DFT results

AuCuBa₃ (No. 12) / r2SCAN+rVV10 / resistivity–mean free path product along the worst axis 56.3 ×10⁻¹⁶ Ω m² / current spin polarisation P 6 %
SrLaPt2P2 (P63/mmc) / r2SCAN / resistivity–mean free path product along the worst axis 703 ×10⁻¹⁶ Ω m²
Al₁₂GaZn₆ (No. 148) / r2SCAN / resistivity–mean free path product along the worst axis 7.69 ×10⁻¹⁶ Ω m²
La₂C₂S (No. 15) / r2SCAN / resistivity–mean free path product along the worst axis 85.8 ×10⁻¹⁶ Ω m²
Rh₂GeSb (No. 31) / r2SCAN / resistivity–mean free path product along the worst axis 55.5 ×10⁻¹⁶ Ω m²
Sc2CuAl3 (R-3m) / r2SCAN / resistivity–mean free path product along the worst axis 12.0 ×10⁻¹⁶ Ω m²
Co₄YSb₂ (No. 136) / r2SCAN / resistivity–mean free path product along the worst axis 57.1 ×10⁻¹⁶ Ω m² / current spin polarisation P 57 %
CePdTl (P-62m) / r2SCAN / resistivity–mean free path product along the worst axis 31.8 ×10⁻¹⁶ Ω m²
AlZn₄Y₅ (No. 123) / r2SCAN / resistivity–mean free path product along the worst axis 25.6 ×10⁻¹⁶ Ω m²
Rh₂Mg₃P₂ (No. 57) / r2SCAN / resistivity–mean free path product along the worst axis 41.2 ×10⁻¹⁶ Ω m²
CoCuGa2 (P4/mmm) / r2SCAN / resistivity–mean free path product along the worst axis 33.1 ×10⁻¹⁶ Ω m²
Pd₃RhBa₂Ge₄ (No. 115) / r2SCAN / resistivity–mean free path product along the worst axis 45.9 ×10⁻¹⁶ Ω m²